Formula; Space group; Case; Theory; Remark; Result
monoclinic lanthanum niobium sulfide LaNbS4; P2/c; -; r²SCAN; -; calculated min. direct gap 1.364 eV
ThAsTe; P4/nmm; -; r²SCAN+rVV10; -; "bare Drude plasma energy 4.49 eV; lowest bare plasma energy over all polarisations 0.82 eV; lowest volume plasmon energy E_p 16.33 eV; absorptance averaged over the solar spectrum in the opaque limit 55 %; luminous transmittance of a 10 nm thick film 47 %; spectral width of the indefinite-permittivity range 1.04 eV"
tetragonal Cu2PdAsSe4; I-4; -; r²SCAN; -; stiffness coefficient c16 3.3 GPa
hexagonal Hf-Pd-Al compound Hf3Pd2Al3; P-62m; -; r²SCAN; -; atomic volume 18.3 Å³/atom
YSi/Ge(110); -; -; r²SCAN; -; interface energy per unit area -0.809 J m-2
orthorhombic Sr2BN2Cl; Pnma; temp. 600 K; r²SCAN; -; "lattice heat conductivity 1.2 W/m-K; k_L (no isotope scattering) 1.2 W/m-K; lattice thermal conductivity at a crystallite size of 100 nm 1.1 W/m-K; lattice thermal diffusivity (D_lat) 0.62 mm²/s; isochoric volumetric heat capacity 1.88 MJ/(m³ K); C_v-weighted anharmonic phonon linewidth as % of frequency 6.1"
a-Al0.4Si0.3Y0.3O1.37N0.187; -; -; r²SCAN+rVV10; "a learned potential made the glass; this method failed its lab check; its conductivities tend to be low"; "Allen–Feldman (AF) thermal conductivity at T = 300 K 0.902 W/m-K; 300 K thermal diffusivity 0.414 mm²/s"
monoclinic Ba4AgI2Br; P2/m; -; HSE06; -; maximum magnitude of the atomic-sphere moment μ(Ag) 0.13 Bohr magnetons
NiAs-type ScTe; P63/mmc; -2.4% uniaxial strain along [11-20]; PBEsol; doubtful; energy relative to the unstrained structure 3.529 meV per atom
tetragonal Hf-Mo-Ir compound Hf5MoIr4; P4/mmm; -; optB88-vdW; -; atomic volume 17.7 Å³/atom
monoclinic Cs3UI2Cl6; C2/m; -; r²SCAN+U shifted to the HSE06 gap; -; "static index of refraction (electronic only) 1.79; high-frequency dielectric constant ε_∞ 3.21; n(589 nm) 1.76; double refraction at long wavelengths 0.142; double refraction for 589 nm light 0.263; direct absorption onset at α = 1 μm⁻¹ 1.73 eV"
cubic Cs2SrGeCl6; Fm-3m; -; r²SCAN+rVV10; -; "EFG tensor eigenvalue V_zz for Cs 0.00 ×10²¹ V/m²; EFG tensor eigenvalue V_zz for Sr 0.00 ×10²¹ V/m²; EFG tensor eigenvalue V_zz for Ge 0.00 ×10²¹ V/m²; EFG tensor eigenvalue V_zz for Cl 6.55 ×10²¹ V/m²; asymmetry parameter η of the Cl EFG tensor 0.00; magnitude of C_Q(Cl) 12.9 MHz"
Ag2SbBS4; Pmn21; -; r²SCAN; signs depend on the cell's orientation; "piezoelectric coefficient e15 1.00 C/m²; piezoelectric coefficient e24 -0.23 C/m²; piezoelectric coefficient e31 0.13 C/m²; piezoelectric coefficient e32 -0.14 C/m²; piezoelectric coefficient e33 0.30 C/m²"
tetragonal CsMg4PAs2; P4/mmm; at 1.5 GPa; PBEsol; doubtful; static ε_r 12.9
tetragonal strontium copper germanide SrCuGe3; I4mm; -; vdW-DF-C09; -; near-Fermi-level density of states (DOS, window half-width ≈ 0.2 eV) 0.249 states/eV per atom
triclinic InAsSe3S; P1; -; r²SCAN+rVV10; -; "indium 5s occupation number per atom 1.0; occupied In 5s band centre relative to the VBM -5.99 eV; indium 5p occupation number per atom 1.6; arsenic 4s occupation number per atom 1.5; occupied As 4s band centre relative to the VBM -12.44 eV; arsenic 4p occupation number per atom 2.9"
Fr2CrI4; I4/mmm; -; r²SCAN+U+rVV10; -; "average Bader charge of Fr 0.83 e; average Bader charge of Cr 1.10 e; average Bader charge of I -0.69 e"
monoclinic yttrium tantalum oxide YTa3O9; P2_1/m; positive charge carriers (holes); HSE06 with spin–orbit coupling; -; "maximum S²σ/τ at 300 K 23 ×10¹⁰ W/(m K² s); maximum S²σ/τ at 600 K 28 ×10¹⁰ W/(m K² s); maximum S²σ/τ at 900 K 27 ×10¹⁰ W/(m K² s)"
orthorhombic strontium erbium oxide SrEr2O4(100) surface; Pnma; outermost layer a half layer of Sr, subsurface O, from the bulk band edges; HSE06; 4f levels left out; surface electron affinity -0.97 eV
tetragonal Cr-Ru-Zn compound CrRuZn; I4mm; -; r²SCAN; -; "stiffness coefficient c11 236 GPa; stiffness coefficient c12 157 GPa; stiffness coefficient c13 137 GPa; stiffness coefficient c33 210 GPa; stiffness coefficient c44 137 GPa; stiffness coefficient c66 150 GPa"
hexagonal copper germanide Cu10Ge3; P6_3; -; r²SCAN; -; product of resistivity and electron mean free path along the least favourable axis 15.4 ×10⁻¹⁶ Ω m²
Ca2MgNi4As3; P-4m2; -; r²SCAN; -; "bare Drude plasma energy 3.85 eV; lowest volume plasmon energy E_p 15.70 eV; plasmonic quality factor −ε_1/ε_2 at 633 nm 0.31; absorptance averaged over the solar spectrum in the opaque limit 45 %; luminous transmittance of a 10 nm thick film 41 %; spectral width of the indefinite-permittivity range 0.00 eV"
trigonal barium calcium magnesium chloride BaCaMgCl6; P-31c; -; HSE06; -; "calculated direct band gap 6.99 eV; calculated fundamental gap including spin–orbit effects 6.94 eV"
P4/nmm ZrSiSe(001) on Pnma SrCO3(101); -; -; r²SCAN+rVV10; -; "minimum atom–atom distance between film and substrate 3.01 Å; interface dipole Δ 0.25 eV"